Calculated properties

With HSE06 hybrid DFT, we obtain for interstitial F in amorphous La2Si2O7 (mean over sites) (remark: this method missed its lab check; a learned potential made the glass; only 3 of 6 sites gave a value) a vertical (Franck–Condon) 0 → -1 transition level above the VBM of 2.83 eV and a vertical (Franck–Condon) 0 → -1 transition level below the CBM of 3.13 eV.